DFT results

V6AlGe [Pm-3]; r2SCAN meta-GGA; density: 6.24 g/cc; cohesive energy E$_c$: 4.72 eV/atom; DOS at E$_F$: 1.09 per eV per atom
molybdenum rhenium chloride (MoReCl$_7$) [Cmc2$_1$]; r²SCAN+U+rVV10; density: 3.54 g/cc